Computed values

We ran r2SCAN on ZnTiZr2N [P4/mmm, tetragonal] and found that its resistivity–mean free path product along the worst axis is 22.3 ×10⁻¹⁶ Ω m² and its degree of transport spin polarisation is -60 %.
We ran optPBE-vdW on NiPt3MoSi7 [Pmm2, orthorhombic] and found that its average volume per atom is 16.2 Å³/atom.
We ran r2SCAN+U on quadruple perovskite Fe4Cu3SmO12 and found that its mean onsite force constant of the samarium atoms is 146 N/m, its mean onsite force constant of the copper atoms is 358 N/m, its mean onsite force constant of the iron atoms is 237 N/m and its mean onsite force constant of the oxygen atoms is 204 N/m.
When MgMnV4O12 [C2] is calculated with r2SCAN+U, the bulk modulus is 46 GPa.
Experimentally, NbSe2 (P63/mmc) has a density of 6.3 g/cm³ and a bulk modulus of 41 GPa. We ran r2SCAN+rVV10 on 2H-NbSe2 [P63/mmc] and found that its modulus of elasticity in shear is 24.8 GPa, its Young's modulus of elasticity is 62.8 GPa, its Poisson ratio is 0.27, its volumetric mass density is 6.14 g/cm³, its bulk modulus of elasticity is 36.5 GPa and its universal anisotropy index (5G_V/G_R + K_V/K_R − 6) is 4.9.
We ran PBEsol on NiRh2YB [P4/mmm, tetragonal] (+2% uniaxial strain along [100], other dimensions held) and found that its density of electronic states g(E) within roughly 0.2 eV on either side of the Fermi level is 0.065 states/eV per atom, its E_strained − E_unstrained is 5.821 meV atom⁻¹ and its axial stress under uniaxial loading (tensile positive) is 6.652 GPa.
When GaIn4AgSe8 [P-42m, tetragonal] is calculated with HSE06, the calculated E_g (direct) is 1.38 eV and the calculated band gap including spin-orbit coupling is 1.29 eV.
We ran r2SCAN on GaCa [Pnma, orthorhombic] and found that its mean E_vac for a set of vacancies is 1.46 eV.
When Si3GeTe4I4 [P1, triclinic] (-1.5% biaxial strain in the (010) plane) is calculated with PET-OMat-S+D3(BJ) (machine-learned potential), the lowest optical phonon frequency at Γ (imaginary shown as negative) is 33.54 cm-1.
When PtSnSe [P213] is calculated with r2SCAN+rVV10, the average volume per atom is 20.8 Å³/atom.
When Rb2TaNbO6 [Imm2] (on the lattice of K2TaNbO6) is calculated with HISS, the calculated VBM–CBM gap is 4.12 eV.
When AlN [P4_2/mnm, tetragonal] is calculated with r2SCAN, the average vibrational frequency of the aluminum atoms is 437 cm-1 and the average vibrational frequency of the nitrogen atoms is 623 cm-1.
When a self-localized hole in BeKPO4 [Pna2_1, orthorhombic] is calculated with r2SCAN, the energy gain of the trapped state over the delocalized state is 0.92 eV, the level position above the VBM is 2.52 eV and the distortion energy E_dist is 1.60 eV.
We ran r2SCAN on the (110) surface of Gd2Ge2O7 [C2/m] (ending in 2 O over Gd) and found that its position of filled surface states above the valence band edge is 0.45 eV and its mean in-plane tensile surface stress is 1.3 N/m.
When CdBeSi2P4 [I-4, tetragonal] is calculated with r2SCAN+D3(BJ), the average volume per atom is 18.6 Å³/atom.
When CsGdMnSe3 [Cmcm] is calculated with r2SCAN+rVV10, the bulk modulus is 27 GPa.